Simulation summary

r2SCAN+rVV10 predicts that RbBi2VO6 (space group Cc) has a magnetic moment of 0.00 μB/formula unit.
r2SCAN+rVV10 gives La4AsTe3 (space group Cmmm) a magnetic moment of 0.00 μB/formula unit.
r²SCAN predicts that CuNi2Ba (space group R-3m) has a magnetic moment of 0.00 μB/formula unit.
r²SCAN predicts that Co2EuC2 (space group I4/mmm) has a magnetic moment of 6.78 μB/formula unit.